{"formula": "non-crystalline GeAsSeS (atomic ratio Ge:As:Se:S = 28:10:53:9)", "xc": "r²SCAN+rVV10", "remark": "a learned potential made the glass", "density (d) [g/cm3]": 4.154, "elastic modulus [GPa]": 18.515, "mean coordination number (MCN)": 2.647, "bond length averaged over all bonds [Å]": 2.376, "formation energy per atom (E_form) [eV/atom]": -0.173}